1. Na2MgCdCl6 (R3): r²SCAN unit cell volume (hexagonal axes) 701.7 Å³, number of formula units Z 3
2. Cs2ZrBr5Cl (I4mm): r²SCAN unit cell volume 650.7 Å³, number of formula units Z 2
3. Co4PtNi (P-6m2): EAM (force field) unit cell volume 70.13 Å³, number of formula units Z 1
4. Zr5ZnSn3 (P63/mcm): r²SCAN unit cell volume (Z = 2) 383.8 Å³
5. Zr2Ni12Si7 (P-3): MACE-MPA-0 (machine-learned potential) unit cell volume (21 atoms) 264.5 Å³
6. Co7Si (Fm-3m): r²SCAN unit cell volume (Z = 4) 346.2 Å³
7. cubic CsCdCl3 (Pm-3m): vdW-DF-C09 unit cell volume 142.1 Å³, number of formula units Z 1
8. Ag3NbS4 (P-43m): PBEsol unit cell volume (8 atoms) 208.6 Å³
9. Si2CGe (R3m): r²SCAN unit cell volume (hexagonal axes) 182.4 Å³, number of atoms in the cell 12
10. Nb2CoGe (P21/m): r²SCAN unit cell volume 124.8 Å³, number of atoms in the cell 8
11. SnGe2Si3N8 (Cc): PBEsol unit cell volume (56 atoms) 675.6 Å³, volume per atom 12.06 Å³
12. CoNiHg2 (P4/mmm): PBEsol (remark: not the ground state; doubtful: it relaxed to a cell whose proportions differ from the given one's by over 8%) unit cell volume 58.96 Å³, number of formula units Z 1
13. Cr2WAlN4 (P3m1): MACE-MPA-0 (machine-learned potential) unit cell volume (Z = 2) 142.5 Å³, volume per atom 8.904 Å³
14. BeHgS2 (R3m): r²SCAN unit cell volume (hexagonal axes) 235.6 Å³, number of formula units Z 3, volume per atom 19.63 Å³
15. Ti4PdPt3Sn4 (P-43m): r²SCAN unit cell volume 237.1 Å³, number of formula units Z 1
16. chalcopyrite magnesium silicon nitride: r²SCAN+rVV10 unit cell volume 167.8 Å³, number of atoms in the cell 16, volume per atom 10.49 Å³